{"formula": "Mg2FeGe2", "sg": "C2/m", "xc": "r2SCAN", "formation energy relative to the convex hull [meV per atom]": 125, "cohesive energy [eV atom⁻¹]": 3.27, "total DOS at the Fermi energy [per eV per atom]": 0.31, "unrenormalized Sommerfeld coefficient γ_0 [mJ/(mol K²)]": 3.60, "ρ [g/cm3]": 4.74}
{"formula": "La3Ni4Zn7", "sg": "C2/m, No. 12", "xc": "r2SCAN", "formation energy relative to the convex hull [meV per atom]": 66, "cohesive energy [eV atom⁻¹]": 3.23, "total DOS at the Fermi energy [per eV per atom]": 0.59, "unrenormalized Sommerfeld coefficient γ_0 [mJ/(mol K²)]": 19.3, "ρ [g/cm3]": 7.52}
{"formula": "Hg2V3Cl8", "sg": "C2/m", "xc": "r²SCAN+U+rVV10", "formation energy relative to the convex hull [meV per atom]": 118, "total DOS at the Fermi energy [per eV per atom]": 0.46, "unrenormalized Sommerfeld coefficient γ_0 [mJ/(mol K²)]": 14.0, "ρ [g/cm3]": 3.85, "DFT+SOC formation energy [eV atom⁻¹]": -1.202}
{"formula": "CoRu3", "sg": "Pmmn, No. 59", "xc": "r2SCAN", "formation energy relative to the convex hull [meV per atom]": 123, "cohesive energy [eV atom⁻¹]": 5.78, "total DOS at the Fermi energy [per eV per atom]": 0.91, "unrenormalized Sommerfeld coefficient γ_0 [mJ/(mol K²)]": 8.56, "ρ [g/cm3]": 11.73}
{"formula": "ordered In0.5Al0.5Se", "sg": "I4/mcm, No. 140", "xc": "r²SCAN+rVV10", "formation energy relative to the convex hull [meV per atom]": 0.0, "cohesive energy [eV atom⁻¹]": 3.78, "total DOS at the Fermi energy [per eV per atom]": 0.05, "unrenormalized Sommerfeld coefficient γ_0 [mJ/(mol K²)]": 0.26, "ρ [g/cm3]": 4.96}
{"formula": "Y2Pt5B", "sg": "Cm, No. 8", "xc": "r2SCAN", "formation energy relative to the convex hull [meV per atom]": 65, "cohesive energy [eV atom⁻¹]": 6.38, "total DOS at the Fermi energy [per eV per atom]": 0.21, "unrenormalized Sommerfeld coefficient γ_0 [mJ/(mol K²)]": 4.00, "ρ [g/cm3]": 13.34, "DFT+SOC formation energy [eV atom⁻¹]": -0.988}
{"formula": "YAg8Ga4", "sg": "I4/mmm, No. 139", "xc": "r2SCAN", "formation energy relative to the convex hull [meV per atom]": 49, "cohesive energy [eV atom⁻¹]": 3.10, "total DOS at the Fermi energy [per eV per atom]": 0.31, "unrenormalized Sommerfeld coefficient γ_0 [mJ/(mol K²)]": 9.6, "ρ [g/cm3]": 8.93}
{"formula": "Ni2Pt", "sg": "Pm, No. 6", "xc": "r2SCAN", "formation energy relative to the convex hull [meV per atom]": 25, "cohesive energy [eV atom⁻¹]": 5.07, "total DOS at the Fermi energy [per eV per atom]": 1.11, "unrenormalized Sommerfeld coefficient γ_0 [mJ/(mol K²)]": 7.83, "ρ [g/cm3]": 14.04, "DFT+SOC formation energy [eV atom⁻¹]": -0.075}
{"formula": "La5Al", "sg": "Cmmm", "xc": "r2SCAN", "formation energy relative to the convex hull [meV per atom]": 62, "cohesive energy [eV atom⁻¹]": 3.99, "total DOS at the Fermi energy [per eV per atom]": 1.17, "unrenormalized Sommerfeld coefficient γ_0 [mJ/(mol K²)]": 16.50, "ρ [g/cm3]": 6.06}
{"formula": "ordered Ti2Ga2.5Al0.5", "sg": "P4/m, No. 83", "xc": "r2SCAN", "formation energy relative to the convex hull [meV per atom]": 0.0, "cohesive energy [eV atom⁻¹]": 4.16, "total DOS at the Fermi energy [per eV per atom]": 0.52, "unrenormalized Sommerfeld coefficient γ_0 [mJ/(mol K²)]": 6.10, "ρ [g/cm3]": 6.04}
{"formula": "Ba3Cu2Au4", "sg": "C2/m, No. 12", "xc": "r2SCAN", "formation energy relative to the convex hull [meV per atom]": 28, "cohesive energy [eV atom⁻¹]": 3.66, "total DOS at the Fermi energy [per eV per atom]": 0.34, "unrenormalized Sommerfeld coefficient γ_0 [mJ/(mol K²)]": 7.29, "ρ [g/cm3]": 9.02, "DFT+SOC formation energy [eV atom⁻¹]": -0.587}
{"formula": "HfTi2C3", "sg": "P-3m1, No. 164", "xc": "r2SCAN", "formation energy relative to the convex hull [meV per atom]": 43, "cohesive energy [eV atom⁻¹]": 7.40, "total DOS at the Fermi energy [per eV per atom]": 0.13, "unrenormalized Sommerfeld coefficient γ_0 [mJ/(mol K²)]": 1.86, "ρ [g/cm3]": 7.85, "DFT+SOC formation energy [eV atom⁻¹]": -0.973}